{"compound": "Cd2Re2O7", "space_group": "Fd-3m", "method": "B3LYP", "unit cell volume (88 atoms) [Å³]": 1106, "volume per atom [Å³]": 12.57}
{"compound": "cubic CdSe", "space_group": "#216", "method": "PBE+U", "unit cell volume [Å³]": 238.6, "number of formula units Z": 4}
{"compound": "CsSiTe3", "space_group": "#2", "method": "PET-OMat-S+D3(BJ) (machine-learned potential)", "unit cell volume [Å³]": 378.0, "number of atoms in the cell": 10}
{"compound": "β-Zr2O(PO4)2", "method": "r2SCAN", "unit cell volume (52 atoms) [Å³]": 691.6}
{"compound": "ZnHg3Se2Te2", "space_group": "Cmm2", "method": "PBEsol", "unit cell volume [Å³]": 479.4, "number of formula units Z": 2, "volume per atom [Å³]": 29.96}
{"compound": "Ni11O12", "space_group": "P3112", "method": "r²SCAN+U", "unit cell volume [Å³]": 643.1, "number of atoms in the cell": 69}
{"compound": "Al3InCu2", "space_group": "Fmm2", "method": "r2SCAN", "unit cell volume [Å³]": 376.7, "number of atoms in the cell": 24, "volume per atom [Å³]": 15.70}
{"compound": "Ti3Ag", "space_group": "#44", "method": "PBE", "unit cell volume (Z = 2) [Å³]": 138.3}
{"compound": "HfGeO4", "space_group": "#18", "method": "r2SCAN", "unit cell volume [Å³]": 128.2, "number of formula units Z": 2}
{"compound": "SnO2", "space_group": "Cmmm", "method": "HSE06", "unit cell volume (24 atoms) [Å³]": 293.3, "volume per atom [Å³]": 12.22}
{"compound": "Fe6InSn", "space_group": "#187", "method": "r2SCAN", "unit cell volume [Å³]": 112.8, "number of formula units Z": 1}
{"compound": "Hf3Ta9In10", "space_group": "C2/m", "method": "PBE", "unit cell volume (44 atoms) [Å³]": 910.4, "volume per atom [Å³]": 20.69}